DFT results

Crystal & Space group & Functional & ρ(300 K) for 8 nm × 8 nm wire [μΩ·cm] \\
\hline
Na2TaWO6 & R-3 & PBEsol & 36.1 \\